* CdPtCl6 (R-3m): PBE+D3(BJ) cell volume (hexagonal axes) 700.1 Å³, number of formula units Z 3
* Ni2AuAl (P4/mmm): HSE cell volume (Z = 1) 50.93 Å³
* Sm2HgO4 (C2/m): HSE cell volume 446.6 Å³, number of atoms in the cell 28
* tetragonal intermetallic MgZrSn (P4/nmm, no. 129): r2SCAN+rVV10 cell volume (Z = 2) 131.8 Å³, volume per atom 21.97 Å³
* monoclinic BrClHNa (Cm, no. 8): r²SCAN cell volume 205.6 Å³, number of atoms in the cell 8
* K2AuInCl6 (Fm-3m): PET-OMat-S (machine-learned potential) cell volume (Z = 4) 1157 Å³, volume per atom 28.91 Å³
* rhombohedral lithium barium phosphide LiBaP7 (R3m, no. 160): r²SCAN cell volume (hexagonal axes) 736.8 Å³, number of atoms in the cell 27
* trigonal C4SiTa2Ti (P3m1, no. 156): GGA-PBEsol cell volume (8 atoms) 101.4 Å³